## MnAgO3 (#127)
r2SCAN+U results
energy of formation: -1.05 eV/atom

## ZnCuFe (#129)
DFT (r2SCAN) results
energy of formation: 0.00 eV/atom

## CuFe2H2As2O10 (P-1)
r2SCAN+U results
energy of formation: -1.33 eV/atom

## AuAg3 (Pmm2)
AM05 results
energy of formation: -0.03 eV/atom